crystal, symmetry, method, result
monoclinic In3GaTe3Se, "Pm, monoclinic", HSE06+D3, conventional cell volume 537.7 Å³; number of formula units Z 2
tetragonal MgCa4O5, "I4/m, tetragonal", r²SCAN, unit cell volume 258.8 Å³; number of atoms in the cell 20